First-principles data

r2SCAN run on IrPtZn₆ (Fmmm) finished: mean Bader charge (Ir) = -0.89 e, mean Bader charge (Pt) = -0.89 e, mean Bader charge (Zn) = 0.30 e
r2SCAN run on Cr₂CoRu (Pmmm) finished: mean Bader charge (Cr) = 0.48 e, mean Bader charge (Co) = -0.15 e, mean Bader charge (Ru) = -0.81 e
r²SCAN+U run on Ni₂HfSnO₆ (R3) finished: mean Bader charge (Ni) = 1.31 e, mean Bader charge (Hf) = 2.73 e, mean Bader charge (Sn) = 2.58 e, mean Bader charge (O) = -1.32 e
r²SCAN+rVV10 run on BaAl₄Te₇ (Pmn2₁) finished: mean Bader charge (Ba) = 1.51 e, mean Bader charge (Al) = 1.99 e, mean Bader charge (Te) = -1.35 e
r2SCAN run on Hf₄VRu₅ (P4/mmm) finished: mean Bader charge (Hf) = 1.57 e, mean Bader charge (V) = 1.07 e, mean Bader charge (Ru) = -1.47 e
r2SCAN run on CaZr₄Rh₅ (P4/mmm) finished: mean Bader charge (Ca) = 1.31 e, mean Bader charge (Zr) = 1.61 e, mean Bader charge (Rh) = -1.55 e
r²SCAN+rVV10 run on CsLa₃CCl₆ (C2/m) finished: mean Bader charge (Cs) = 0.89 e, mean Bader charge (La) = 1.76 e, mean Bader charge (C) = -1.42 e, mean Bader charge (Cl) = -0.79 e
r2SCAN run on CaAg₄In₈ (I4/mmm) finished: mean Bader charge (Ca) = 1.39 e, mean Bader charge (Ag) = -0.35 e, mean Bader charge (In) = 0.00 e
r2SCAN run on HfPdZnAl (F4̄3m) finished: mean Bader charge (Hf) = 1.54 e, mean Bader charge (Pd) = -1.86 e, mean Bader charge (Zn) = -0.72 e, mean Bader charge (Al) = 1.04 e
r²SCAN+rVV10 run on WO(P2O7) (Pnma) finished: mean Bader charge (W) = 3.20 e, mean Bader charge (P) = 3.91 e, mean Bader charge (O) = -1.38 e
r2SCAN run on Pt₆CuZn₁₀ (P3̄1m) finished: mean Bader charge (Pt) = -0.94 e, mean Bader charge (Cu) = 0.26 e, mean Bader charge (Zn) = 0.54 e
r2SCAN run on Sr3Cu2O5 (Immm) finished: mean Bader charge (Sr) = 1.56 e, mean Bader charge (Cu) = 0.96 e, mean Bader charge (O) = -1.32 e
r²SCAN+rVV10 run on rhombohedral Ir₃Te₈ finished: mean Bader charge (Ir) = -0.40 e, mean Bader charge (Te) = 0.15 e
r2SCAN run on Ca₃VPd₁₂ (P4/mmm) finished: mean Bader charge (Ca) = 1.33 e, mean Bader charge (V) = 1.29 e, mean Bader charge (Pd) = -0.44 e
r2SCAN run on SrAu₆Bi₂ (Immm) finished: mean Bader charge (Sr) = 1.50 e, mean Bader charge (Au) = -0.46 e, mean Bader charge (Bi) = 0.63 e
r²SCAN+rVV10 run on Cs₂SnI₂Cl₄ (I4/mmm) finished: mean Bader charge (Cs) = 0.87 e, mean Bader charge (Sn) = 1.86 e, mean Bader charge (I) = -0.46 e, mean Bader charge (Cl) = -0.67 e
r2SCAN run on Hf₂Co₄Ga₃ (C2/m) finished: mean Bader charge (Hf) = 1.49 e, mean Bader charge (Co) = -0.62 e, mean Bader charge (Ga) = -0.17 e
r2SCAN run on ScMo2Al (P4mm) finished: mean Bader charge (Sc) = 1.35 e, mean Bader charge (Mo) = -0.65 e, mean Bader charge (Al) = -0.05 e
r²SCAN+U run on SrCrF₄ (C2/c) finished: mean Bader charge (Sr) = 1.73 e, mean Bader charge (Cr) = 1.58 e, mean Bader charge (F) = -0.83 e
r²SCAN+rVV10 run on AgBi₂O₃F (P2₁/m) finished: mean Bader charge (Ag) = 0.57 e, mean Bader charge (Bi) = 1.94 e, mean Bader charge (O) = -1.21 e, mean Bader charge (F) = -0.82 e
r²SCAN+rVV10 run on CsAuPaTe₃ (Cmcm) finished: mean Bader charge (Cs) = 0.77 e, mean Bader charge (Au) = -0.40 e, mean Bader charge (Pa) = 1.91 e, mean Bader charge (Te) = -0.76 e
r2SCAN run on Sc5Mg (P4/mmm) finished: mean Bader charge (Mg) = -0.71 e
r2SCAN run on AgInO(SO4) (C2/c) finished: mean Bader charge (Ag) = 0.74 e, mean Bader charge (In) = 2.04 e, mean Bader charge (S) = 4.06 e, mean Bader charge (O) = -1.37 e
r2SCAN run on Y₇Ir₃ (P6₃mc) finished: mean Bader charge (Y) = 1.24 e, mean Bader charge (Ir) = -2.91 e
r2SCAN run on Ba₃(Te₂O₅)(TeO₃)Br₂ (Pnma) finished: mean Bader charge (Ba) = 1.65 e, mean Bader charge (Te) = 2.25 e, mean Bader charge (Br) = -0.76 e, mean Bader charge (O) = -1.27 e
r2SCAN run on HfCu6Si2 (P4/mmm) finished: mean Bader charge (Hf) = 1.66 e, mean Bader charge (Cu) = -0.11 e, mean Bader charge (Si) = -0.49 e
r²SCAN+U run on HgNiCoF₆ (P3̄1c) finished: mean Bader charge (Hg) = 1.39 e, mean Bader charge (Ni) = 1.50 e, mean Bader charge (Co) = 1.55 e, mean Bader charge (F) = -0.74 e
r2SCAN run on MgRuSn (P4/nmm) finished: mean Bader charge (Mg) = 1.57 e, mean Bader charge (Ru) = -1.14 e, mean Bader charge (Sn) = -0.43 e
r²SCAN+rVV10 run on Ag₂AuPSe₄ (I4̄) finished: mean Bader charge (Ag) = 0.36 e, mean Bader charge (Au) = 0.05 e, mean Bader charge (P) = 0.51 e, mean Bader charge (Se) = -0.32 e
r2SCAN run on LaRu (P6₃/mmc) finished: mean Bader charge (La) = 1.28 e, mean Bader charge (Ru) = -1.28 e
r²SCAN+rVV10 run on Cs₂SnSb (Pmc2₁) finished: mean Bader charge (Cs) = 0.68 e, mean Bader charge (Sn) = -0.26 e, mean Bader charge (Sb) = -1.10 e
r2SCAN run on La₂Ni₂Zn (C2/c) finished: mean Bader charge (La) = 1.15 e, mean Bader charge (Ni) = -0.87 e, mean Bader charge (Zn) = -0.55 e